According to r²SCAN, Ga2AgRhLa (space group No. 129) has a formation energy of -0.6 eV/atom. At the r²SCAN level, NiSbTe (space group P21/c) shows a formation energy of -0.2 eV/atom. At the PBEsol level, NiAs-type BiPt shows a formation energy of -0.3 eV/atom. At the LDA level, MgGeZnSe3 (space group P3m1) (remark: doubtful: it includes the strain energy of another functional's geometry) shows a formation energy of -0.6 eV/atom. According to r2SCAN+U, PtCuCaO4 (space group No. 74) has a formation energy of -1.5 eV/atom. At the r2SCAN+rVV10 level, EuSrI2F2 (space group No. 99) shows a formation energy of -3.1 eV/atom. At the r2SCAN+U level, a substitutionally disordered alloy of Cu0.25Ni0.75O (space group No. 225) shows a formation energy of -1.1 eV/atom. At the MACE-MPA-0 (machine-learned potential) level, Hf2In2O7 (space group No. 12) shows a formation energy of -2.7 eV/atom. According to r²SCAN, Al7Ag5 (space group No. 6) has a formation energy of 0.0 eV/atom. At the r²SCAN level, Ti2Co2BiSb (space group Pm) shows a formation energy of -0.5 eV/atom. According to r2SCAN+SOC, Al2Zn2Ti2Hf (space group No. 8) (Cm ordering, 50% unlike pairs) (remark: doubtful: it includes the strain energy of another functional's geometry) has a formation energy of -0.3 eV/atom. According to r²SCAN, TaW3N4 (space group No. 6) has a formation energy of -0.3 eV/atom. At the HSE06 level, Sc5Te (space group No. 123) (remark: doubtful: it includes the strain energy of another functional's geometry) shows a formation energy of -0.4 eV/atom. At the HSE06 level, IrPdTi2La (space group No. 107) shows a formation energy of -0.7 eV/atom. According to r2SCAN+rVV10, MgCa3Te4 (space group No. 139) has a formation energy of -1.7 eV/atom. According to r²SCAN, Sn2Si5O12 (space group No. 121) has a formation energy of -2.5 eV/atom. According to r²SCAN, Ni5CaSi3 (space group No. 63) has a formation energy of -0.6 eV/atom. At the r²SCAN level, Cd3Ag4MgCa2 (space group No. 115) shows a formation energy of -0.2 eV/atom. According to r²SCAN, RhMnAs (space group No. 189) has a formation energy of -0.5 eV/atom. According to r²SCAN, CoHfGe (space group No. 62) has a formation energy of -0.6 eV/atom. According to r2SCAN+rVV10, Sc2MgTe4 (space group No. 12) has a formation energy of -1.3 eV/atom. At the r2SCAN+rVV10 level, CuSrBaS3 (space group No. 63) shows a formation energy of -1.6 eV/atom. At the RPBE level, B2 MgAg (space group Pm-3m) shows a formation energy of -0.2 eV/atom. In experiments on it, the formation enthalpy is -37.6 kJ/mol, or -0.195 eV/atom (B2). According to r2SCAN+U, FeNiGdBaO5 (space group No. 99) has a formation energy of -2.5 eV/atom. At the r²SCAN level, HfBaOS2 (space group No. 123) shows a formation energy of -2.6 eV/atom. At the BLYP level, Cs2PbClI5 (space group I4mm) (remark: doubtful: it includes the strain energy of another functional's geometry) shows a formation energy of -1.0 eV/atom. According to r²SCAN, Ag6Zr2Sc (space group No. 166) has a formation energy of -0.1 eV/atom. At the LDA level, In4ZnMgO8 (space group No. 38) (remark: doubtful: it includes the strain energy of another functional's geometry) shows a formation energy of -1.9 eV/atom. According to PBEsol, NiSc2Cd (space group No. 123) has a formation energy of -0.4 eV/atom. According to HSE06, Al3Ir2Fe (space group No. 123) (remark: doubtful: it includes the strain energy of another functional's geometry) has a formation energy of -0.8 eV/atom. At the r²SCAN level, Rb2CeU3O12 (space group R-3m) shows a formation energy of -3.1 eV/atom. At the r²SCAN level, ZrCuAgSe3 (space group No. 63) shows a formation energy of -0.8 eV/atom.